Mg6ZnO7 [R-3m] by PBEsol → mh* (harmonic average over directions) 1.581 m₀, Hill-averaged shear modulus GH 113.2 GPa, E_Hill 276.2 GPa, c11 331.5 GPa, c12 86.41 GPa